First-principles data

Sn2Te5 in C2/m, No. 12 | LAK (remark: doubtful: it includes the strain energy of another functional's geometry) | formation energy: -0.03 eV/atom
Cs2KLiSe2 in Ibam | r²SCAN+rVV10 | hole mass (along c): 0.84 m_e | hole mass (along a): 7.3 m_e | hole mass (along b): 9.1 m_e
MnNbO3F in P21/m | r²SCAN+U and HSE06 | static dielectric constant: 17.5
BaSnTe3 in C2/m, No. 12 | r²SCAN+rVV10 | formation energy: -0.90 eV/atom